With PET-OMat-S (machine-learned potential), we obtain for Na2LiSbS4 in P-42m a lowest q = 0 optical phonon frequency ν_opt (minus sign if imaginary) of 50.17 cm⁻¹.
With r²SCAN, we obtain for Al₅N₂P₂Sb in R3m a lowest q = 0 optical phonon frequency ν_opt (minus sign if imaginary) of 51.83 cm⁻¹.
Calculations on Bi3S3O2 in I4/mmm (+3% uniaxial strain along [100], other dimensions held) with r2SCAN+D3(BJ) yield a lowest q = 0 optical phonon frequency ν_opt (minus sign if imaginary) of -72.51 cm⁻¹.
Calculations on Pb2SiO4 in I4/mmm with WC yield a lowest q = 0 optical phonon frequency ν_opt (minus sign if imaginary) of -57.00 cm⁻¹.
With r²SCAN, we obtain for Cd3HgSeTe3 in Pmm2 a lowest q = 0 optical phonon frequency ν_opt (minus sign if imaginary) of 22.60 cm⁻¹, a mean phonon thermal conductivity κph at a temperature of 300 K of 1.546 W/m·K and a directionally averaged lattice thermal conductivity at 300 K without isotope scattering of 1.554 W/m·K.
Calculations on SnCGeSi₅ in Pmm2 (+2.25% shear strain between [001] and [010]) with GGA-PBEsol yield a lowest q = 0 optical phonon frequency ν_opt (minus sign if imaginary) of 66.14 cm⁻¹.
With GGA-PBEsol, we obtain for LaPd₂Ga in P6₃/mmc a lowest q = 0 optical phonon frequency ν_opt (minus sign if imaginary) of 52.12 cm⁻¹, an ab-plane electron-phonon resistivity at 300 K of 16.28 uOhm cm, an e-ph resistivity at 300 K (I ∥ c) of 40.48 uOhm cm, an e-ph coupling constant of 0.389 and a mean free path of electrons at 300 K of 6.905 nm.
With PET-MAD-S 1.6+D3(BJ) (machine-learned potential), we obtain for HgAlSCl in P3m1 a lowest q = 0 optical phonon frequency ν_opt (minus sign if imaginary) of 25.01 cm⁻¹.
Calculations on indium sulfide in R3̄c (+0.5% biaxial strain in the (10-10) plane) with GGA-PBEsol yield a lowest q = 0 optical phonon frequency ν_opt (minus sign if imaginary) of 61.65 cm⁻¹.
Calculations on VSi in Pnma with HSE yield a lowest q = 0 optical phonon frequency ν_opt (minus sign if imaginary) of 213.3 cm⁻¹.
Calculations on Fr₂CuAgO₄ in Amm2 (+3% uniaxial strain along [100], other dimensions held) with HSE yield a lowest q = 0 optical phonon frequency ν_opt (minus sign if imaginary) of 36.39 cm⁻¹.
Calculations on YScAgCu in F4̄3m with SevenNet-l3i5 (machine-learned potential) yield a lowest q = 0 optical phonon frequency ν_opt (minus sign if imaginary) of 59.42 cm⁻¹.
Calculations on Cd5OTe4 in I-4m2 with r²SCAN yield a lowest q = 0 optical phonon frequency ν_opt (minus sign if imaginary) of 23.31 cm⁻¹, a mean phonon thermal conductivity κph at a temperature of 300 K of 1.328 W/m·K, a phonon thermal conductivity κph in the plane normal to c at 300 K of 1.592 W/m·K and a directionally averaged lattice thermal conductivity at 300 K without isotope scattering of 1.336 W/m·K.
With AM05, we obtain for AuSi in Immm a lowest q = 0 optical phonon frequency ν_opt (minus sign if imaginary) of 29.46 cm⁻¹.
Calculations on CaRhO₆Br in P312 with GGA-PBEsol yield a lowest q = 0 optical phonon frequency ν_opt (minus sign if imaginary) of 173.0 cm⁻¹.
With GGA-PBEsol, we obtain for Cu2CdSiS4 in Pmn21 (+1.5% uniaxial strain along [010], other dimensions held) a lowest q = 0 optical phonon frequency ν_opt (minus sign if imaginary) of 51.29 cm⁻¹.
Calculations on Hf₂Pb in Cmcm (on the lattice of Ti2Pb) with GGA-PBEsol yield a lowest q = 0 optical phonon frequency ν_opt (minus sign if imaginary) of 70.19 cm⁻¹.
With GGA-PBEsol, we obtain for PtNi₅ in P6̄m2 (+0.75% biaxial strain in the (0001) plane) a lowest q = 0 optical phonon frequency ν_opt (minus sign if imaginary) of 55.26 cm⁻¹.
With MACE-MPA-0 (machine-learned potential), we obtain for CsNa2Sb in R3m a lowest q = 0 optical phonon frequency ν_opt (minus sign if imaginary) of 33.82 cm⁻¹.
With HSE, we obtain for Mo₃Cu in P2/m a lowest q = 0 optical phonon frequency ν_opt (minus sign if imaginary) of 81.59 cm⁻¹.
Calculations on LiCu₂SbS₄ in I4̄ with GGA-PBEsol yield a lowest q = 0 optical phonon frequency ν_opt (minus sign if imaginary) of 73.76 cm⁻¹.
With PET-OMat-S (machine-learned potential), we obtain for NiPt in P4/mmm (on the lattice of RuPt) a lowest q = 0 optical phonon frequency ν_opt (minus sign if imaginary) of 125.3 cm⁻¹.
With PET-OMat-S (machine-learned potential), we obtain for Ga4P3As in Pmm2 a lowest q = 0 optical phonon frequency ν_opt (minus sign if imaginary) of 78.56 cm⁻¹, a mean phonon thermal conductivity κph at a temperature of 300 K of 37.35 W/m·K and a directionally averaged lattice thermal conductivity at 300 K without isotope scattering of 38.62 W/m·K.
With r²SCAN, we obtain for MnPtO4 in I41md (remark: not the ground state) a lowest q = 0 optical phonon frequency ν_opt (minus sign if imaginary) of -122.6 cm⁻¹.